With HSE06 + SOC, we obtain for hole carriers in ordered Hf0.5Ti0.5O2 (P2_12_12) a S (900 K, doping 1e+18 cm⁻³) of 860 uV/K, a S (900 K, doping 1e+19 cm⁻³) of 662 uV/K, a S (900 K, doping 1e+20 cm⁻³) of 464 uV/K and a S (900 K, doping 1e+21 cm⁻³) of 272 uV/K. Calculations on hole carriers in Ag1 F6 Ta1 (P4_2/mcm) with HSE06 + SOC (remark: The holes are so heavy that they may hop rather than move in bands, which the calculation assumes) yield a S (900 K, doping 1e+18 cm⁻³) of 850 uV/K, a S (900 K, doping 1e+19 cm⁻³) of 651 uV/K, a S (900 K, doping 1e+20 cm⁻³) of 452 uV/K and a S (900 K, doping 1e+21 cm⁻³) of 253 uV/K. Calculations on conduction electrons in O8 Ti3 Zn2 (P4_332) with HSE06 + SOC yield a S (900 K, doping 1e+18 cm⁻³) of -623 uV/K, a S (900 K, doping 1e+19 cm⁻³) of -426 uV/K and a S (900 K, doping 1e+20 cm⁻³) of -233 uV/K. Calculations on hole carriers in Ba1 Bi1 Cu1 (P6_3/mmc) with r2SCAN + SOC (remark: The undoped crystal's own electrons and holes change the coefficient by 10 μV/K or more up to 10²⁰ per cm³ at 300 K, up to 10²⁰ at 600 K and up to 10²⁰ at 900 K, and the second set's often at heavier doping and lower temperature too. Those values, of which some even have their sign reversed, hang on the overlap, and on giving electrons and holes the same relaxation time. r2SCAN can close a real gap) yield a S (900 K, doping 1e+18 cm⁻³) of -18 uV/K and a S (900 K, doping 1e+21 cm⁻³) of 45 uV/K. With HSE06 + SOC, we obtain for hole carriers in Cd1 Cu2 S2 Si1 Te2 (Fmm2) a S (900 K, doping 1e+18 cm⁻³) of 700 uV/K, a S (900 K, doping 1e+19 cm⁻³) of 513 uV/K, a S (900 K, doping 1e+20 cm⁻³) of 319 uV/K and a S (900 K, doping 1e+21 cm⁻³) of 138 uV/K. With r2SCAN + SOC, we obtain for conduction electrons in Mg7 N6 Si1 (Ibam) a S (900 K, doping 1e+18 cm⁻³) of -476 uV/K, a S (900 K, doping 1e+19 cm⁻³) of -282 uV/K and a S (900 K, doping 1e+20 cm⁻³) of -115 uV/K. With HSE06 + SOC, we obtain for conduction electrons in Al1 Co1 Ru1 Ti1 (F-43m) a S (900 K, doping 1e+19 cm⁻³) of -490 uV/K, a S (900 K, doping 1e+20 cm⁻³) of -377 uV/K and a S (900 K, doping 1e+21 cm⁻³) of -184 uV/K. Calculations on hole carriers in 15R-SiC with r2SCAN + SOC yield a S (900 K, doping 1e+18 cm⁻³) of 738 uV/K, a S (900 K, doping 1e+19 cm⁻³) of 540 uV/K, a S (900 K, doping 1e+20 cm⁻³) of 343 uV/K and a S (900 K, doping 1e+21 cm⁻³) of 156 uV/K.